At the r²SCAN+U level, LaCrTeO<sub>6</sub> [P-31c] (at 600 K) shows a 50% quantile of the κ<sub>L</sub>-weighted phonon frequency distribution for a 100 nm grain size of 83 cm⁻¹ and a 90% quantile of the κ<sub>L</sub>-weighted phonon frequency distribution for a 100 nm grain size of 326 cm⁻¹.
At the r²SCAN+U level, BaMnP<sub>2</sub>O<sub>7</sub> [P2<sub>1</sub>/c] (at 300 K) shows a 50% quantile of the κ<sub>L</sub>-weighted phonon frequency distribution for a 100 nm grain size of 48 cm⁻¹ and a 90% quantile of the κ<sub>L</sub>-weighted phonon frequency distribution for a 100 nm grain size of 171 cm⁻¹.
According to r²SCAN, ScIn<sub>2</sub>AlO<sub>6</sub> [R3] (at 600 K) has a 50% quantile of the κ<sub>L</sub>-weighted phonon frequency distribution for a 100 nm grain size of 84 cm⁻¹ and a 90% quantile of the κ<sub>L</sub>-weighted phonon frequency distribution for a 100 nm grain size of 244 cm⁻¹.
At the r²SCAN+U level, nickel aluminum oxide (NiAl<sub>2</sub>O<sub>4</sub>) [P4<sub>1</sub>22] (at 300 K) shows a 50% quantile of the κ<sub>L</sub>-weighted phonon frequency distribution for a 100 nm grain size of 131 cm⁻¹ and a 90% quantile of the κ<sub>L</sub>-weighted phonon frequency distribution for a 100 nm grain size of 316 cm⁻¹.
According to r²SCAN+rVV10, BaN [C2/m] (at 300 K) has a 50% quantile of the κ<sub>L</sub>-weighted phonon frequency distribution for a 100 nm grain size of 49 cm⁻¹.
At the r²SCAN level, CaMg5P4 [P-3m1] (at 300 K) shows a 50% quantile of the κ<sub>L</sub>-weighted phonon frequency distribution for a 100 nm grain size of 107 cm⁻¹ and a 90% quantile of the κ<sub>L</sub>-weighted phonon frequency distribution for a 100 nm grain size of 267 cm⁻¹.
At the r²SCAN level, Zr<sub>4</sub>O<sub>5</sub>N<sub>2</sub> [I4cm] (at 300 K) shows a 50% quantile of the κ<sub>L</sub>-weighted phonon frequency distribution for a 100 nm grain size of 79 cm⁻¹ and a 90% quantile of the κ<sub>L</sub>-weighted phonon frequency distribution for a 100 nm grain size of 235 cm⁻¹.
According to r²SCAN+U, MnSbO<sub>4</sub> [Cmmm] (at 300 K) has a 50% quantile of the κ<sub>L</sub>-weighted phonon frequency distribution for a 100 nm grain size of 154 cm⁻¹ and a 90% quantile of the κ<sub>L</sub>-weighted phonon frequency distribution for a 100 nm grain size of 320 cm⁻¹.
At the r²SCAN level, Bi<sub>2</sub>W<sub>3</sub>O<sub>10</sub>(TeO<sub>3</sub>)<sub>2</sub> [C2/c] (at 600 K) shows a 50% quantile of the κ<sub>L</sub>-weighted phonon frequency distribution for a 100 nm grain size of 57 cm⁻¹ and a 90% quantile of the κ<sub>L</sub>-weighted phonon frequency distribution for a 100 nm grain size of 481 cm⁻¹.
According to r²SCAN+U, BaMnAsO<sub>6</sub> [P312] (at 300 K) has a 50% quantile of the κ<sub>L</sub>-weighted phonon frequency distribution for a 100 nm grain size of 68 cm⁻¹ and a 90% quantile of the κ<sub>L</sub>-weighted phonon frequency distribution for a 100 nm grain size of 189 cm⁻¹.
According to r²SCAN, Gd3ScO6 [Cmc21] (at 300 K) has a 50% quantile of the κ<sub>L</sub>-weighted phonon frequency distribution for a 100 nm grain size of 60 cm⁻¹ and a 90% quantile of the κ<sub>L</sub>-weighted phonon frequency distribution for a 100 nm grain size of 247 cm⁻¹.
According to r²SCAN, CdBeS<sub>2</sub> [Pna2<sub>1</sub>] (at 300 K) has a 50% quantile of the κ<sub>L</sub>-weighted phonon frequency distribution for a 100 nm grain size of 51 cm⁻¹ and a 90% quantile of the κ<sub>L</sub>-weighted phonon frequency distribution for a 100 nm grain size of 215 cm⁻¹.
At the r²SCAN+rVV10 level, ZnGaAlTe<sub>4</sub> [I-4] (at 600 K) shows a 50% quantile of the κ<sub>L</sub>-weighted phonon frequency distribution for a 100 nm grain size of 40 cm⁻¹ and a 90% quantile of the κ<sub>L</sub>-weighted phonon frequency distribution for a 100 nm grain size of 74 cm⁻¹.
At the r²SCAN+U level, columbite cobalt niobate (at 600 K) shows a 50% quantile of the κ<sub>L</sub>-weighted phonon frequency distribution for a 100 nm grain size of 81 cm⁻¹ and a 90% quantile of the κ<sub>L</sub>-weighted phonon frequency distribution for a 100 nm grain size of 261 cm⁻¹.
According to r²SCAN, TmCuS2 [Pnma] (at 300 K) has a 50% quantile of the κ<sub>L</sub>-weighted phonon frequency distribution for a 100 nm grain size of 46 cm⁻¹ and a 90% quantile of the κ<sub>L</sub>-weighted phonon frequency distribution for a 100 nm grain size of 125 cm⁻¹.
At the r²SCAN level, SbO(AsO<sub>4</sub>) [C2/c] (at 300 K) shows a 50% quantile of the κ<sub>L</sub>-weighted phonon frequency distribution for a 100 nm grain size of 80 cm⁻¹ and a 90% quantile of the κ<sub>L</sub>-weighted phonon frequency distribution for a 100 nm grain size of 224 cm⁻¹.
At the r²SCAN level, Ca<sub>3</sub>AlN<sub>3</sub> [Cmce] (at 600 K) shows a 50% quantile of the κ<sub>L</sub>-weighted phonon frequency distribution for a 100 nm grain size of 84 cm⁻¹ and a 90% quantile of the κ<sub>L</sub>-weighted phonon frequency distribution for a 100 nm grain size of 257 cm⁻¹.
At the r²SCAN+U level, Ca<sub>2</sub>Ni<sub>3</sub>O<sub>8</sub> [C2/m] (at 600 K) shows a 50% quantile of the κ<sub>L</sub>-weighted phonon frequency distribution for a 100 nm grain size of 114 cm⁻¹ and a 90% quantile of the κ<sub>L</sub>-weighted phonon frequency distribution for a 100 nm grain size of 275 cm⁻¹.
According to r²SCAN, Ca<sub>2</sub>BiTaO<sub>6</sub> [Cmc2<sub>1</sub>] (at 300 K) has a 50% quantile of the κ<sub>L</sub>-weighted phonon frequency distribution for a 100 nm grain size of 46 cm⁻¹ and a 90% quantile of the κ<sub>L</sub>-weighted phonon frequency distribution for a 100 nm grain size of 394 cm⁻¹.
According to r²SCAN+U, iron(III) phosphate (FePO<sub>4</sub>) [Cmcm] (at 300 K) has a 50% quantile of the κ<sub>L</sub>-weighted phonon frequency distribution for a 100 nm grain size of 119 cm⁻¹ and a 90% quantile of the κ<sub>L</sub>-weighted phonon frequency distribution for a 100 nm grain size of 271 cm⁻¹.
At the r²SCAN level, Ga<sub>2</sub>Se<sub>2</sub>S [Cc] (at 300 K) shows a 50% quantile of the κ<sub>L</sub>-weighted phonon frequency distribution for a 100 nm grain size of 45 cm⁻¹ and a 90% quantile of the κ<sub>L</sub>-weighted phonon frequency distribution for a 100 nm grain size of 108 cm⁻¹.
At the r²SCAN level, Y4N2SeS2 [C2/m] (at 600 K) shows a 50% quantile of the κ<sub>L</sub>-weighted phonon frequency distribution for a 100 nm grain size of 76 cm⁻¹ and a 90% quantile of the κ<sub>L</sub>-weighted phonon frequency distribution for a 100 nm grain size of 259 cm⁻¹.
According to r²SCAN+U, SrNiTeO<sub>6</sub> [P312] (at 600 K) has a 50% quantile of the κ<sub>L</sub>-weighted phonon frequency distribution for a 100 nm grain size of 90 cm⁻¹ and a 90% quantile of the κ<sub>L</sub>-weighted phonon frequency distribution for a 100 nm grain size of 268 cm⁻¹.
At the r²SCAN+rVV10 level, BiSe2 [C2/m] (at 300 K) shows a 50% quantile of the κ<sub>L</sub>-weighted phonon frequency distribution for a 100 nm grain size of 34 cm⁻¹ and a 90% quantile of the κ<sub>L</sub>-weighted phonon frequency distribution for a 100 nm grain size of 99 cm⁻¹.
According to r²SCAN+U, monoclinic perovskite bismuth manganite [C2/c] (at 600 K) has a 50% quantile of the κ<sub>L</sub>-weighted phonon frequency distribution for a 100 nm grain size of 53 cm⁻¹ and a 90% quantile of the κ<sub>L</sub>-weighted phonon frequency distribution for a 100 nm grain size of 325 cm⁻¹.
At the r²SCAN level, 2-MnP4 [P-1] (at 300 K) shows a 50% quantile of the κ<sub>L</sub>-weighted phonon frequency distribution for a 100 nm grain size of 187 cm⁻¹ and a 90% quantile of the κ<sub>L</sub>-weighted phonon frequency distribution for a 100 nm grain size of 302 cm⁻¹.
At the r²SCAN level, gallium tantalate (GaTaO<sub>4</sub>) [Pna2<sub>1</sub>] (at 600 K) shows a 50% quantile of the κ<sub>L</sub>-weighted phonon frequency distribution for a 100 nm grain size of 74 cm⁻¹ and a 90% quantile of the κ<sub>L</sub>-weighted phonon frequency distribution for a 100 nm grain size of 340 cm⁻¹.
At the r²SCAN level, Cu2HgO4 [I41/a] (at 600 K) shows a 50% quantile of the κ<sub>L</sub>-weighted phonon frequency distribution for a 100 nm grain size of 55 cm⁻¹ and a 90% quantile of the κ<sub>L</sub>-weighted phonon frequency distribution for a 100 nm grain size of 316 cm⁻¹.
According to r²SCAN, Ba<sub>2</sub>AgTaO<sub>6</sub> [Fm-3m] (at 600 K) has a 50% quantile of the κ<sub>L</sub>-weighted phonon frequency distribution for a 100 nm grain size of 75 cm⁻¹ and a 90% quantile of the κ<sub>L</sub>-weighted phonon frequency distribution for a 100 nm grain size of 270 cm⁻¹.
At the r²SCAN+rVV10 level, Ca<sub>2</sub>SnS<sub>4</sub> [Cmmm] (at 300 K) shows a 50% quantile of the κ<sub>L</sub>-weighted phonon frequency distribution for a 100 nm grain size of 92 cm⁻¹ and a 90% quantile of the κ<sub>L</sub>-weighted phonon frequency distribution for a 100 nm grain size of 210 cm⁻¹.
At the r²SCAN level, CuInCr<sub>4</sub>Se<sub>8</sub> [F-43m] (at 600 K) shows a 50% quantile of the κ<sub>L</sub>-weighted phonon frequency distribution for a 100 nm grain size of 52 cm⁻¹ and a 90% quantile of the κ<sub>L</sub>-weighted phonon frequency distribution for a 100 nm grain size of 118 cm⁻¹.
At the r²SCAN level, BaB<sub>2</sub>S<sub>3</sub>O<sub>13</sub> [Pnma] (at 300 K) shows a 50% quantile of the κ<sub>L</sub>-weighted phonon frequency distribution for a 100 nm grain size of 58 cm⁻¹ and a 90% quantile of the κ<sub>L</sub>-weighted phonon frequency distribution for a 100 nm grain size of 583 cm⁻¹.